compound  symmetry  system  functional  remark  result
Cu2Au8Al  C2/m  -  DFT-r2SCAN  -  reflectance (450 nm) 48 %; reflectance (550 nm) 64 %; reflectance (633 nm) 78 %; reflectance (650 nm) 80 %
SrAuScTe3  P21/m  -  r²SCAN + SOC  The undoped crystal's own electrons and holes change the coefficient by 10 μV/K or more up to 10¹⁹ per cm³ at 600 K and up to 10¹⁹ at 900 K, and the second set's often at heavier doping and lower temperature too. Those values hang on the gap, and on giving electrons and holes the same relaxation time. r2SCAN usually makes a gap too narrow. HSE06 gives these bands a gap of 0.57 eV  undoped carriers of each sign (300 K) 9.2e+16 per cm³; undoped carriers of each sign (600 K) 2.7e+18 per cm³; undoped carriers of each sign (900 K) 1.2e+19 per cm³
ZrNbMn2  P4/mmm  -  DFT-r2SCAN  -  largest spin moment within a sphere 3.56 μB; best other order less best altermagnet -312 meV per magnetic atom
CaBeGe  P4/nmm  -  DFT-r2SCAN  -  bulk modulus 61 GPa
tetragonal Pt3Al  P4/mbm  substitutional vanadium impurity at the Pt site (site 1 of 3), substituted fraction x = 1/24  PBEsol+DMFT  doubtful: the cell's symmetry or starting geometry may have kept it from a lower structure  largest lasting moment of a d shell in the paramagnet 1.162 μB; largest instantaneous moment of a d shell 2.064 μB
RhPS  P213  -  DFT-r2SCAN  -  bulk over shear modulus 1.50; longitudinal sound speed 7.35 km/s; transverse sound speed 4.37 km/s; mean sound speed 4.84 km/s; Debye temperature 583 K; minimum lattice thermal conductivity 1.5 W/(m K)
Sr2ScNbO6  P21/c  electrons  HSE06 + SOC  -  Seebeck coefficient at 900 K (doping 1e+18 per cm³) -769 μV/K; Seebeck coefficient at 900 K (doping 1e+19 per cm³) -571 μV/K; Seebeck coefficient at 900 K (doping 1e+20 per cm³) -374 μV/K; Seebeck coefficient at 900 K (doping 1e+21 per cm³) -183 μV/K
CaLaPd4Sn2  P-6m2  -  DFT-r2SCAN  -  bulk modulus 76 GPa
MnFeCo4Ga2  R3m  ordering with R3m symmetry, 75% of pairs unlike  DFT-r2SCAN  -  formation energy -0.24 eV/atom
Pt8Cu2In  C2/m  -  DFT-r2SCAN  -  nearest neighbours (Pt–Cu) 2.67 Å; nearest neighbours (Pt–Pt) 2.72 Å; nearest neighbours (Pt–In) 2.78 Å
CaLa3Ti4O12  Pm  neutral point defect Va_O (site 1 of 8), 40-atom simulation cell  DFT-r2SCAN  -  density of states within about 0.4 eV of the Fermi level 0.412 states/eV per atom
Al4SiO8  C2/m  Ti on Al's site, site 4i at 0.24 0 0.64  r²SCAN with HSE06 band edges  -  zero phonon line (hole capture at charge 0) 3.64 eV; relaxation energy (hole capture at charge 0) 1.12 eV; mean phonon energy (hole capture at charge 0) 91 meV; lower bound on the Huang Rhys factor (hole capture at charge 0) 12.3; classical barrier to nonradiative capture (hole capture at charge 0) 1.42 eV; emission peak if radiative (hole capture at charge 0) 2.52 eV
Na3LiNp2O6  P-1  -  DFT-r2SCAN  -  net magnetic moment 0.00 μB/atom
La3CuO2S3  Pnma  self-trapped hole (STH)  DFT-r2SCAN  no self-trapped carrier was found  trapping energy 0.00 eV
Mo2Te3  P-1  -  r²SCAN+rVV10  -  density 7.52 g/cm³; energy above competing phases 45 meV/atom; cohesive energy 4.15 eV/atom; states at Fermi level 0.39 per eV per atom
CuHg2InSe4  Cm  (0 1 0) surface plane, film thickness 4.2 Å  DFT-PBEsol  -  surface energy 0.22 J/m2
LiCrSnF6  P312  -  r²SCAN+U  -  field gradient Vzz (Li) -0.017 ×10²¹ V/m²; field gradient's asymmetry (Li) 0.00; quadrupole coupling size (Li) 0.016 MHz; highest NQR line (Li) 0.008 MHz; field gradient Vzz (Cr) 0.31 ×10²¹ V/m²; field gradient's asymmetry (Cr) 0.00
C6H18N4O4  P21/c  -  r²SCAN+rVV10  -  distance to the next valence band 0.00 eV
Al2HfO5 glass  -  point defect H_O, site-averaged  DFT-r2SCAN  the same calculation in HSE06 failed its lab check; a learned potential made the glass  transition level above valence band (+1/0) 4.03 eV; transition level above valence band (0/-1) 4.01 eV; transition level above valence band (+1/-1) 4.02 eV
CsSrMnCl6  C2  -  r²SCAN+U+rVV10  -  formation energy -1.97 eV/atom
Sr2YMn2O7  P21/m  -  r²SCAN+U  -  mean Bader basin volume (Sr) 15.3 Å³; mean Bader basin volume (Y) 12.9 Å³; mean Bader basin volume (Mn) 7.0 Å³; mean Bader basin volume (O) 12.6 Å³
K2AuVS4  Fddd  -  r²SCAN+rVV10  -  energy above hull 58 meV/atom; cohesive energy 3.89 eV/atom; density 3.72 g/cm³; formation energy with spin-orbit coupling -1.028 eV/atom
La3MgBi5  P63/mcm  neutral La vacancy, La-rich  r²SCAN+rVV10  -  unrelaxed formation energy 4.33 eV
antiperovskite La3InO  Pm-3m  -  r²SCAN+rVV10  -  volume 25.9 Å³/atom